{"compound": "TaAu2Cu", "space_group": "P4mm, no. 99", "method": "EAM (force field)", "unit cell volume [Å³]": 63.32, "number of atoms in the cell": 4}
{"compound": "YMn6Sn4Ge2", "space_group": "P6/mmm", "method": "DFT (PBE)", "volume of the conventional unit cell (Z = 1) [Å³]": 214.8}